Computed values

InLuZn (P-62m, No. 189) was studied in HISS, where its unit cell volume equals 192.6 Å³, its number of atoms in the cell equals 9 and its volume per atom equals 21.40 Å³.
Within r2SCAN, YRh3As2 (C2/m, No. 12) is found to have a conventional cell volume (36 atoms) of 600.5 Å³ and a volume per atom of 16.68 Å³.
Within r2SCAN, CsMgNbO4 (F-43m, No. 216) is found to have a unit-cell volume (28 atoms) of 652.4 Å³.
Within r2SCAN+U, BiMn3Sb5O18 (P3, No. 143) is found to have a unit-cell volume of 325.9 Å³, a number of formula units Z of 1 and a volume per atom of 12.07 Å³.
Within r2SCAN+U, Al2VO4(AsO4) (C2, No. 5) is found to have a unit cell volume (24 atoms) of 391.7 Å³ and a volume per atom of 16.32 Å³.
Within PET-MAD-S 1.6 (machine-learned potential), Sc3InGa2Al4N10 (C2) is found to have a cell volume (40 atoms) of 489.0 Å³ and a volume per atom of 12.22 Å³.
CdAlAsS (R3m, No. 160) was studied in PBEsol, where its unit cell volume (hexagonal axes, 12 atoms) equals 282.3 Å³.
Na2HgTe2 (I4/mmm) was studied in r2SCAN, where its unit cell volume (10 atoms) equals 367.2 Å³.
Cd3TeS2 (Cmc2_1, No. 36) was studied in PBEsol, where its volume of the conventional unit cell (24 atoms) equals 662.4 Å³.
LaAuO3 (P2_1/m, No. 11) was studied in r2SCAN, where its unit cell volume equals 157.7 Å³ and its number of atoms in the cell equals 10.
calcium tetraborate (CaB4O7) (P2_1/c, No. 14) was studied in PBE, where its volume of the conventional unit cell equals 987.8 Å³ and its number of formula units Z equals 8.
FrLuSe2 (R-3m, No. 166) was studied in r2SCAN+rVV10, where its volume of the unit cell (hexagonal axes, 12 atoms) equals 376.6 Å³.